DFT results

With r²SCAN, we obtain for orthorhombic MgPd$_5$ (space group Cmmm, #65) a resistivity times mean free path along worst axis of 13.5 ×10⁻¹⁶ Ω m².

Calculations on monoclinic Ba$_5$Al$_2$Ge$_7$ (space group C2/m, #12) with r²SCAN yield a resistivity times mean free path along worst axis of 86.7 ×10⁻¹⁶ Ω m².

Calculations on TiSnBi (space group Fddd) with r²SCAN yield a resistivity times mean free path along worst axis of 29.7 ×10⁻¹⁶ Ω m².

Calculations on CaPdGe (space group P-62m) with r²SCAN yield a resistivity times mean free path along worst axis of 20.3 ×10⁻¹⁶ Ω m².

Calculations on monoclinic ScZr$_2$As$_3$ (space group C2/m, #12) with r²SCAN yield a resistivity times mean free path along worst axis of 39.6 ×10⁻¹⁶ Ω m².

With r²SCAN, we obtain for orthorhombic Ti$_3$Ir$_2$CuGaAl$_2$ (space group Amm2, #38) a resistivity times mean free path along worst axis of 80.0 ×10⁻¹⁶ Ω m² and a spin polarisation of current of -13 %.

With r²SCAN, we obtain for tetragonal YAgP$_2$ (space group P4/nmm, #129) a resistivity times mean free path along worst axis of 401 ×10⁻¹⁶ Ω m².

Calculations on tetragonal Sr$_2$CaLaPt (space group P4/mmm, #123) with r²SCAN yield a resistivity times mean free path along worst axis of 39.6 ×10⁻¹⁶ Ω m².

With r2SCAN+rVV10, we obtain for monoclinic AuMo$_6$Te$_6$ (space group C2, #5) a resistivity times mean free path along worst axis of 107 ×10⁻¹⁶ Ω m².

With r²SCAN, we obtain for BaY(BO3)2 (space group C2/c) a resistivity times mean free path along worst axis of 262 ×10⁻¹⁶ Ω m² and a spin polarisation of current of -100 %.

With r²SCAN, we obtain for tetragonal NbPd$_6$In (space group P4/mmm, #123) a resistivity times mean free path along worst axis of 51.1 ×10⁻¹⁶ Ω m².

Calculations on tetragonal CaHf$_4$Ir$_5$ (space group P4/mmm, #123) with r²SCAN yield a resistivity times mean free path along worst axis of 16.9 ×10⁻¹⁶ Ω m².

With r²SCAN, we obtain for monoclinic Cu$_2$Ag$_5$Au$_5$ (space group C2/m, #12) a resistivity times mean free path along worst axis of 11.7 ×10⁻¹⁶ Ω m².

Calculations on LaPd2SnSb (space group P4/nmm) with r²SCAN yield a resistivity times mean free path along worst axis of 25.6 ×10⁻¹⁶ Ω m².

Calculations on hexagonal YNi$_2$Al$_3$ (space group P6/mmm, #191) with r²SCAN yield a resistivity times mean free path along worst axis of 20.7 ×10⁻¹⁶ Ω m².

Calculations on orthorhombic Y$_2$B$_4$C (space group Immm, #71) with r²SCAN yield a resistivity times mean free path along worst axis of 22.7 ×10⁻¹⁶ Ω m².

Calculations on tetragonal SrLa$_5$Se$_8$ (space group I$\bar{4}$, #82) with r2SCAN+rVV10 yield a resistivity times mean free path along worst axis of 47.8 ×10⁻¹⁶ Ω m².

Calculations on hexagonal Ti$_4$GaAsN$_2$ (space group P$\bar{6}$m2, #187) with r²SCAN yield a resistivity times mean free path along worst axis of 27.6 ×10⁻¹⁶ Ω m².

Calculations on orthorhombic Sc$_3$As$_2$Se (space group Immm, #71) with r²SCAN yield a resistivity times mean free path along worst axis of 23.7 ×10⁻¹⁶ Ω m².

With r²SCAN, we obtain for monoclinic HfV$_2$Ni$_4$As$_4$ (space group Pm, #6) a resistivity times mean free path along worst axis of 201 ×10⁻¹⁶ Ω m².

Calculations on hexagonal La$_2$Ni$_3$Ga (space group P6$_3$/mmc, #194) with r²SCAN yield a resistivity times mean free path along worst axis of 26.6 ×10⁻¹⁶ Ω m² and a spin polarisation of current of 19 %.

Calculations on orthorhombic YRuGa$_2$ (space group Pnma, #62) with r²SCAN yield a resistivity times mean free path along worst axis of 93.0 ×10⁻¹⁶ Ω m².

Calculations on tetragonal ScGeTe (space group P4/nmm, #129) with r²SCAN yield a resistivity times mean free path along worst axis of 23.7 ×10⁻¹⁶ Ω m².

With r²SCAN, we obtain for tetragonal Ti$_3$TaNi$_{12}$ (space group P4/mmm, #123) a resistivity times mean free path along worst axis of 26.2 ×10⁻¹⁶ Ω m².